Simulation summary

Formula; Space group; Case; Method; Remark; Result
UO2F2; R-3m; sheet, 2 layers; r2SCAN+D3(BJ); -; cleaving energy 0.21 J/m²
Ir2Al8Si; C2/m, monoclinic; -; DFT-r2SCAN; -; volume 15.3 Å3/atom
fergusonite LuNbO4; -; -; DFT-r2SCAN; -; volume 11.9 Å3/atom
CaCo2As2; P4/nmm, tetragonal; -; DFT-r2SCAN; -; "per-atom electron population of the occupied Co(3d) states 8.0; centroid of the occupied Co 3d PDOS (E_F = 0) -2.03 eV; per-atom electron population of the occupied As(4s) states 1.7; centroid of the occupied As 4s PDOS (E_F = 0) -11.84 eV; per-atom electron population of the occupied As(4p) states 4.0; centroid of the occupied As 4p PDOS (E_F = 0) -4.12 eV"
CaCu5-type LaNi5; -; -; DFT-r2SCAN; -; "average Bader volume of La 19.2 Å^3; average Bader volume of Ni 12.9 Å^3"
Cu3ScS3; R-3; -; DFT-r2SCAN; -; "strongest IR peak position 235 cm⁻¹; infrared intensity I_IR of the strongest IR-active phonon 1536 km/mol; sum of IR intensities 3196 km/mol; highest polar longitudinal optical phonon frequency 340 cm⁻¹"
K2Li2TiSe4; C222, orthorhombic; -; r2SCAN+D3(BJ)-ATM; -; "min. optical phonon freq. at Γ (imag. as negative) 36.73 cm⁻¹; one-third of the trace of the high-frequency dielectric tensor 4.117; directionally averaged long-wavelength refractive index 2.029"
Tl2CaBr4; Pbam; -; r2SCAN+rVV10; -; VB1–VB2 splitting 0.00 eV
SrBi2O4; C2/m, monoclinic; gap: HSE06, wavelength: 193, period: 100, width: 30, height: 150; r2SCAN with the gap of HSE06, with independent particles; -; "n (film, λ = 193 nm) 2.13; film extinction coefficient at 193 nm 1.04"
MgPt; P63/mmc, hexagonal; -; DFT-r2SCAN; -; "shear modulus 33 GPa; modulus of elasticity 88 GPa"
La2Bi4O9; C2, monoclinic; -; DFT-r2SCAN; signs depend on the cell's orientation; "r43 (electronic contribution) 0.37 pm/V; r22 (electronic contribution) 1.68 pm/V; r63 (electronic contribution) -0.17 pm/V; r32 (electronic contribution) 0.35 pm/V; r61 (electronic contribution) 0.30 pm/V; r12 (electronic contribution) 0.31 pm/V"
Y2NiRh; Pmma; 1 + 1 superlattice; DFT-PBEsol; -; θ_D from elastic constants 259.9 K
C2/c Ta2O5(100) on P63/mmc WSe2(0001); -; -; r2SCAN+rVV10 with HSE06 band edges; -; "barrier height for holes going from Ta2O5 to WSe2 -3.30 eV; barrier height for electrons going from WSe2 to Ta2O5 -0.0276 eV"
BaMnSiSe4; P21/m; at 300 K; r2SCAN+rVV10; -; "phonon frequency below which 50% of the heat is carried for a grain size of 100 nm 37 cm⁻¹; phonon frequency below which 90% of the heat is carried for a grain size of 100 nm 100 cm⁻¹"
HfTi3O5; C2/m, monoclinic; -; r2SCAN+U; -; volume 11.8 Å3/atom
ScTi; Pmmn, orthorhombic; -; DFT-r2SCAN; -; "per-atom electron population of the occupied Sc(3d) states 1.9; centroid of the occupied Sc 3d PDOS (E_F = 0) -0.96 eV; per-atom electron population of the occupied Ti(3d) states 2.9; centroid of the occupied Ti 3d PDOS (E_F = 0) -1.08 eV"